Q: What does PBEsol give for Ba2AuAg3Sn4 (P-4m2)?
A: The unit cell volume (Z = 1) is 257.4 Å³ and the volume per atom is 25.74 Å³.

Q: What does r2SCAN give for Y2MnO4 (Pbam)?
A: The unit cell volume is 178.5 Å³ and the number of atoms in the cell is 14.

Task: estimate the PBE+D3(BJ) result for NbSbCl (P3m1).
Answer: cell volume 64.43 Å³ and number of formula units Z 1

Task: estimate the PET-OMAD-S (machine-learned potential) result for ordered InTe0.5S2.5 (P1).
Answer: cell volume (8 atoms) 219.8 Å³

Task: estimate the PBE result for B2 RuTa (Pm-3m).
Answer: volume of the conventional unit cell 31.98 Å³ and number of atoms in the cell 2

Q: What does PET-MAD-S 1.6 (machine-learned potential) give for TaNbC2 (P4/mmm)?
A: The unit-cell volume is 44.82 Å³ and the number of formula units Z is 1.

Task: estimate the BEEF-vdW result for KGaPbS4 (I-4).
Answer: volume of the conventional unit cell 439.7 Å³ and number of atoms in the cell 14

Task: estimate the PET-OMAD-S (machine-learned potential) result for Mo2CuAl5 (P4/mmm).
Answer: unit cell volume 115.1 Å³, number of formula units Z 1 and volume per atom 14.39 Å³

Q: What does HSE06+D3 give for AgGe2P3 (Cmc21)?
A: The volume of the conventional unit cell (24 atoms) is 485.3 Å³.

Task: estimate the PET-OMAD-S (machine-learned potential) result for Sc4YN5 (I4/m).
Answer: conventional cell volume 236.1 Å³, number of formula units Z 2 and volume per atom 11.80 Å³

Q: What does HSE06 give for K4CaUSi4O14 (P-4n2)?
A: The unit cell volume is 740.2 Å³ and the number of atoms in the cell is 48.

Q: What does r2SCAN give for SrAgAuIn (R3m)?
A: The cell volume V (hexagonal axes) is 309.4 Å³, the number of formula units Z is 3 and the volume per atom is 25.78 Å³.

Task: estimate the SevenNet-l3i5 (machine-learned potential) result for MnCoGe (P63/mmc).
Answer: cell volume 73.81 Å³, number of formula units Z 2 and volume per atom 12.30 Å³

Task: estimate the r2SCAN result for Y2CuAu (Fm-3m).
Answer: cell volume V 352.5 Å³ and number of atoms in the cell 16

Task: estimate the SevenNet-0 (machine-learned potential) result for Fe5Co2Pd2Ni (Amm2).
Answer: volume of the unit cell 250.6 Å³ and number of formula units Z 2

Q: What does PBEsol give for MoPt (Amm2)?
A: The volume of the unit cell (Z = 6) is 179.6 Å³.

Task: estimate the r2SCAN result for LaYBrCl2 (C2/m).
Answer: volume of the conventional unit cell 616.6 Å³ and number of atoms in the cell 20

Task: estimate the PET-OMat-S (machine-learned potential) result for LaMoO4 (I41/a).
Answer: unit cell volume 348.9 Å³ and number of atoms in the cell 24

Task: estimate the PET-MAD-S 1.6 (machine-learned potential) result for Y9ZnGa2 (Cmmm).
Answer: unit cell volume (Z = 2) 678.3 Å³ and volume per atom 28.26 Å³

Q: What does r2SCAN give for Zr3Au2Ga (P4/mmm)?
A: The cell volume (6 atoms) is 114.7 Å³ and the volume per atom is 19.12 Å³.

Q: What does PBE give for AgSn2 (Fm-3m)?
A: The volume of the conventional unit cell (Z = 4) is 313.6 Å³.

Task: estimate the r2SCAN result for InTiTe2 (P4/mmm).
Answer: volume of the conventional unit cell 110.5 Å³ and number of formula units Z 1

Task: estimate the LDA result for CdSnSeO6 (P312).
Answer: unit cell volume 105.2 Å³ and number of formula units Z 1

Q: What does PBEsol give for B2 TiRu (Pm-3m)?
A: The volume of the unit cell (2 atoms) is 28.28 Å³.

Q: What does r²SCAN+rVV10 give for KLaAu2Bi2 (P-3m1)?
A: The cell volume (6 atoms) is 183.1 Å³.

Task: estimate the r2SCAN result for Ca3AlN3 (P21/c).
Answer: cell volume V (Z = 4) 407.1 Å³

Task: estimate the MACE-MPA-0 (machine-learned potential) result for Cs2YInI6 (P4/mmm).
Answer: volume of the conventional unit cell (10 atoms) 516.6 Å³

Q: What does CHGNet 0.3.0 (machine-learned potential) give for RuIr2VO8 (Cmm2)?
A: The unit-cell volume (24 atoms) is 258.9 Å³.

Q: What does rVV10 give for HfZrSe3Te (P3m1)?
A: The unit-cell volume is 163.5 Å³, the number of formula units Z is 1 and the volume per atom is 27.25 Å³.

Q: What does r²SCAN+U give for K2LaPuO6 (Fm-3m)?
A: The unit cell volume is 669.2 Å³ and the number of formula units Z is 4.

Q: What does HSE06 give for Ru2CuAl4 (I4/mmm)?
A: The conventional cell volume is 199.1 Å³ and the number of formula units Z is 2.

Task: estimate the r2SCAN result for CoBe2 (I4/mmm).
Answer: unit cell volume 49.80 Å³ and number of formula units Z 2